Computed values

Q: What does r2SCAN give for tetragonal Pd9In2Te (P4/mmm)?
A: The Pd 4d PDOS per atom integrated over occupied states is 9.3, the normalized first moment of the occupied Pd 4d projected density of states about EF is -2.57 eV, the In 5s PDOS per atom integrated over occupied states is 1.1, the normalized first moment of the occupied In 5s projected density of states about EF is -5.90 eV, the In 5p PDOS per atom integrated over occupied states is 1.9 and the normalized first moment of the occupied In 5p projected density of states about EF is -3.63 eV.

Q: What does r2SCAN+rVV10 give for trigonal C9H16O (P31)?
A: The C 2p PDOS per atom integrated over occupied states is 3.0, the band center ε_2p − E_VBM of occupied C states is -3.78 eV, the H 1s PDOS per atom integrated over occupied states is 0.7, the band center ε_1s − E_VBM of occupied H states is -4.62 eV, the O 2p PDOS per atom integrated over occupied states is 4.7 and the band center ε_2p − E_VBM of occupied O states is -3.29 eV.

Q: What does r2SCAN give for monoclinic La6NiIr3 (P21/m)?
A: The La 5d PDOS per atom integrated over occupied states is 2.1, the normalized first moment of the occupied La 5d projected density of states about EF is -2.25 eV, the La 4f PDOS per atom integrated over occupied states is 0.2, the normalized first moment of the occupied La 4f projected density of states about EF is -2.16 eV, the Ir 5d PDOS per atom integrated over occupied states is 8.0 and the normalized first moment of the occupied Ir 5d projected density of states about EF is -2.71 eV.

Q: What does r2SCAN+U give for tetragonal MnZrSnO6 (P42nm)?
A: The Sn 5p PDOS per atom integrated over occupied states is 0.8, the band center ε_5p − E_VBM of occupied Sn states is -4.29 eV, the O 2p PDOS per atom integrated over occupied states is 5.0 and the band center ε_2p − E_VBM of occupied O states is -2.66 eV.

Q: What does r2SCAN+rVV10 give for monoclinic C15H10CsNO5 (P21)?
A: The N 2p PDOS per atom integrated over occupied states is 3.5, the band center ε_2p − E_VBM of occupied N states is -5.93 eV, the H 1s PDOS per atom integrated over occupied states is 0.7 and the band center ε_1s − E_VBM of occupied H states is -5.66 eV.

Q: What does r2SCAN give for orthorhombic CrPd6Zn5 (Cmmm)?
A: The Cr 3d PDOS per atom integrated over occupied states is 5.0, the normalized first moment of the occupied Cr 3d projected density of states about EF is -1.73 eV, the Pd 4d PDOS per atom integrated over occupied states is 9.5, the normalized first moment of the occupied Pd 4d projected density of states about EF is -3.31 eV, the Zn 3d PDOS per atom integrated over occupied states is 10 and the normalized first moment of the occupied Zn 3d projected density of states about EF is -7.43 eV.

Q: What does r2SCAN+rVV10 give for orthorhombic Ba3Tl4Sb4 (Immm)?
A: The Ba 5p PDOS per atom integrated over occupied states is 6.0, the normalized first moment of the occupied Ba 5p projected density of states about EF is -14.03 eV, the Tl 6s PDOS per atom integrated over occupied states is 1.7, the normalized first moment of the occupied Tl 6s projected density of states about EF is -5.92 eV, the Tl 6p PDOS per atom integrated over occupied states is 1.7 and the Sb 5s PDOS per atom integrated over occupied states is 1.7.

Q: What does r2SCAN give for orthorhombic LaSn (Cmcm)?
A: The La 5d PDOS per atom integrated over occupied states is 2.2, the normalized first moment of the occupied La 5d projected density of states about EF is -1.61 eV, the La 4f PDOS per atom integrated over occupied states is 0.1, the normalized first moment of the occupied La 4f projected density of states about EF is -1.45 eV, the Sn 5s PDOS per atom integrated over occupied states is 1.4 and the normalized first moment of the occupied Sn 5s projected density of states about EF is -7.24 eV.

Task: estimate the r2SCAN result for cubic Ag2CuSn (F-43m).
Answer: Sn 5p PDOS per atom integrated over occupied states 3.4 and normalized first moment of the occupied Sn 5p projected density of states about EF -3.58 eV

Task: estimate the r2SCAN+U result for triclinic MnCrTi3(PO4)6 (P1).
Answer: Mn 3d PDOS per atom integrated over occupied states 5.1, band center ε_3d − E_VBM of occupied Mn states -2.08 eV, Cr 3d PDOS per atom integrated over occupied states 3.9, band center ε_3d − E_VBM of occupied Cr states -3.31 eV, Ti 3d PDOS per atom integrated over occupied states 1.9 and band center ε_3d − E_VBM of occupied Ti states -4.17 eV

Task: estimate the r2SCAN result for tetragonal YSc15Zr4 (P4/mmm).
Answer: Y 4d PDOS per atom integrated over occupied states 2.4, normalized first moment of the occupied Y 4d projected density of states about EF -0.99 eV, Sc 3d PDOS per atom integrated over occupied states 1.8, normalized first moment of the occupied Sc 3d projected density of states about EF -0.93 eV, Zr 4d PDOS per atom integrated over occupied states 3.3 and normalized first moment of the occupied Zr 4d projected density of states about EF -0.94 eV

Task: estimate the r2SCAN+U result for trigonal Tl3SnV2F9 (P-3m1).
Answer: Tl 6s PDOS per atom integrated over occupied states 1.9, band center ε_6s − E_VBM of occupied Tl states -5.46 eV, Tl 6p PDOS per atom integrated over occupied states 0.5, band center ε_6p − E_VBM of occupied Tl states -6.20 eV, Sn 5s PDOS per atom integrated over occupied states 1.8 and band center ε_5s − E_VBM of occupied Sn states -5.19 eV

Q: What does r2SCAN give for monoclinic Sr2SnIrO6 (P21/c)?
A: The Sn 5s PDOS per atom integrated over occupied states is 0.6, the band center ε_5s − E_VBM of occupied Sn states is -8.35 eV, the Sn 5p PDOS per atom integrated over occupied states is 0.9, the band center ε_5p − E_VBM of occupied Sn states is -5.68 eV, the Ir 5d PDOS per atom integrated over occupied states is 6.7 and the band center ε_5d − E_VBM of occupied Ir states is -3.36 eV.

Task: estimate the r2SCAN+rVV10 result for monoclinic Ba2PbB2S6 (C2/m).
Answer: S 3p PDOS per atom integrated over occupied states 4.8 and band center ε_3p − E_VBM of occupied S states -2.51 eV

Task: estimate the r2SCAN result for HfTiInN (P-3m1).
Answer: Hf 5d PDOS per atom integrated over occupied states 2.8, normalized first moment of the occupied Hf 5d projected density of states about EF -3.02 eV, Ti 3d PDOS per atom integrated over occupied states 2.7, normalized first moment of the occupied Ti 3d projected density of states about EF -2.48 eV, In 5s PDOS per atom integrated over occupied states 1.1 and normalized first moment of the occupied In 5s projected density of states about EF -5.92 eV

Task: estimate the r2SCAN+U result for Na4Ce2Cl9 (P-3c1).
Answer: Ce 5d PDOS per atom integrated over occupied states 1.2, band center ε_5d − E_VBM of occupied Ce states -5.36 eV, Ce 4f PDOS per atom integrated over occupied states 1.4, band center ε_4f − E_VBM of occupied Ce states -0.91 eV, Cl 3p PDOS per atom integrated over occupied states 5.6 and band center ε_3p − E_VBM of occupied Cl states -5.35 eV

Task: estimate the r2SCAN+rVV10 result for triclinic C8H12Cl2N4Zn (P-1).
Answer: Zn 3d PDOS per atom integrated over occupied states 10, band center ε_3d − E_VBM of occupied Zn states -4.55 eV, C 2p PDOS per atom integrated over occupied states 2.8, band center ε_2p − E_VBM of occupied C states -5.33 eV, N 2p PDOS per atom integrated over occupied states 3.7 and band center ε_2p − E_VBM of occupied N states -4.40 eV

Q: What does r2SCAN+U give for YNp2O6 (P-1)?
A: The O 2p PDOS per atom integrated over occupied states is 4.7 and the band center ε_2p − E_VBM of occupied O states is -3.29 eV.

Q: What does r2SCAN give for Co2Ir3Pt2 (Cmmm)?
A: The Co 3d PDOS per atom integrated over occupied states is 7.6, the normalized first moment of the occupied Co 3d projected density of states about EF is -2.81 eV, the Ir 5d PDOS per atom integrated over occupied states is 7.9, the normalized first moment of the occupied Ir 5d projected density of states about EF is -3.81 eV, the Pt 5d PDOS per atom integrated over occupied states is 8.9 and the normalized first moment of the occupied Pt 5d projected density of states about EF is -3.52 eV.

Q: What does r2SCAN give for benitoite-type BaTiSi3O9?
A: The Ba 5p PDOS per atom integrated over occupied states is 5.9, the band center ε_5p − E_VBM of occupied Ba states is -10.46 eV, the Ti 3d PDOS per atom integrated over occupied states is 1.9, the band center ε_3d − E_VBM of occupied Ti states is -3.42 eV, the Si 3p PDOS per atom integrated over occupied states is 0.9 and the band center ε_3p − E_VBM of occupied Si states is -4.49 eV.

Task: estimate the r2SCAN result for monoclinic CrUOSe2 (C2/m).
Answer: Cr 3d PDOS per atom integrated over occupied states 4.6, normalized first moment of the occupied Cr 3d projected density of states about EF -2.79 eV, U 6d PDOS per atom integrated over occupied states 1.5, normalized first moment of the occupied U 6d projected density of states about EF -4.79 eV, U 5f PDOS per atom integrated over occupied states 3.1 and normalized first moment of the occupied U 5f projected density of states about EF -0.58 eV

Task: estimate the r2SCAN result for tetragonal BaPdPtAs2 (I4/mmm).
Answer: Ba 5p PDOS per atom integrated over occupied states 6.0, normalized first moment of the occupied Ba 5p projected density of states about EF -13.16 eV, Pd 4d PDOS per atom integrated over occupied states 9.4, normalized first moment of the occupied Pd 4d projected density of states about EF -2.65 eV, Pt 5d PDOS per atom integrated over occupied states 9.0 and normalized first moment of the occupied Pt 5d projected density of states about EF -3.77 eV

Task: estimate the r2SCAN result for LiMgPdSn-type TiFeCoSn.
Answer: Sn 5s PDOS per atom integrated over occupied states 1.3, normalized first moment of the occupied Sn 5s projected density of states about EF -8.97 eV, Sn 5p PDOS per atom integrated over occupied states 3.2 and normalized first moment of the occupied Sn 5p projected density of states about EF -4.12 eV

Task: estimate the r2SCAN result for tetragonal Hf4IrBi2 (I4/mcm).
Answer: Hf 5d PDOS per atom integrated over occupied states 3.1, normalized first moment of the occupied Hf 5d projected density of states about EF -2.34 eV, Ir 5d PDOS per atom integrated over occupied states 7.8, normalized first moment of the occupied Ir 5d projected density of states about EF -3.92 eV, Bi 6s PDOS per atom integrated over occupied states 1.7 and normalized first moment of the occupied Bi 6s projected density of states about EF -11.55 eV

Task: estimate the r2SCAN result for hexagonal Y3AgAl3Ge2 (P-62m).
Answer: Ge 4s PDOS per atom integrated over occupied states 1.3, normalized first moment of the occupied Ge 4s projected density of states about EF -9.11 eV, Ge 4p PDOS per atom integrated over occupied states 3.0 and normalized first moment of the occupied Ge 4p projected density of states about EF -3.07 eV

Q: What does r2SCAN give for monoclinic Hf3Zn2Ga4 (C2/m)?
A: The Ga 4p PDOS per atom integrated over occupied states is 2.6 and the normalized first moment of the occupied Ga 4p projected density of states about EF is -3.86 eV.

Q: What does r2SCAN+rVV10 give for orthorhombic K3Na2SiP3 (Cmce)?
A: The K 3p PDOS per atom integrated over occupied states is 6.0, the band center ε_3p − E_VBM of occupied K states is -14.61 eV, the Si 3p PDOS per atom integrated over occupied states is 2.5, the P 3p PDOS per atom integrated over occupied states is 4.4 and the band center ε_3p − E_VBM of occupied P states is -1.43 eV.

Q: What does r2SCAN+rVV10 give for orthorhombic Bi2SnS4 (Pnma)?
A: The Bi 6s PDOS per atom integrated over occupied states is 2.0, the band center ε_6s − E_VBM of occupied Bi states is -10.37 eV, the Bi 6p PDOS per atom integrated over occupied states is 2.2, the Sn 5s PDOS per atom integrated over occupied states is 1.9, the band center ε_5s − E_VBM of occupied Sn states is -5.28 eV and the Sn 5p PDOS per atom integrated over occupied states is 1.7.

Task: estimate the r2SCAN+rVV10 result for C11H11N3S2 (P-1).
Answer: C 2p PDOS per atom integrated over occupied states 2.7, band center ε_2p − E_VBM of occupied C states -5.22 eV, H 1s PDOS per atom integrated over occupied states 0.6, band center ε_1s − E_VBM of occupied H states -6.23 eV, N 2p PDOS per atom integrated over occupied states 3.6 and band center ε_2p − E_VBM of occupied N states -5.70 eV

Task: estimate the r2SCAN result for tetragonal Ca2Pt5P2 (P4/mmm).
Answer: Pt 5d PDOS per atom integrated over occupied states 9.1, normalized first moment of the occupied Pt 5d projected density of states about EF -3.58 eV, P 3p PDOS per atom integrated over occupied states 3.7 and normalized first moment of the occupied P 3p projected density of states about EF -5.58 eV

Q: What does r2SCAN+rVV10 give for monoclinic Rb4AgAuBi2 (C2/m)?
A: The Rb 4p PDOS per atom integrated over occupied states is 6.0, the band center ε_4p − E_VBM of occupied Rb states is -12.08 eV, the Ag 4d PDOS per atom integrated over occupied states is 9.9, the band center ε_4d − E_VBM of occupied Ag states is -3.94 eV, the Au 5d PDOS per atom integrated over occupied states is 9.8 and the band center ε_5d − E_VBM of occupied Au states is -3.39 eV.

Task: estimate the r2SCAN result for orthorhombic YW2Fe10 (Immm).
Answer: Y 4d PDOS per atom integrated over occupied states 2.3, normalized first moment of the occupied Y 4d projected density of states about EF -2.40 eV, W 5d PDOS per atom integrated over occupied states 5.1, normalized first moment of the occupied W 5d projected density of states about EF -2.76 eV, Fe 3d PDOS per atom integrated over occupied states 6.7 and normalized first moment of the occupied Fe 3d projected density of states about EF -2.59 eV